First-principles data

Formula  Symmetry  Theory  Result
LaYSn6  P4/mmm, tetragonal  r²SCAN  nearest neighbours (Sn–Sn) 3.31 Å; nearest neighbours (Y–Sn) 3.31 Å; nearest neighbours (La–Sn) 3.37 Å
V5CrFe2  I4/mmm  r²SCAN  nearest neighbours (V–Fe) 2.54 Å; nearest neighbours (V–Cr) 2.55 Å; nearest neighbours (V–V) 2.55 Å
InF4  C2/m, monoclinic  r²SCAN+rVV10  nearest neighbours (F–F) 1.40 Å; nearest neighbours (In–F) 2.09 Å
YMn4Se8  R-3m  r²SCAN  nearest neighbours (Mn–Se) 2.54 Å; nearest neighbours (Y–Se) 2.82 Å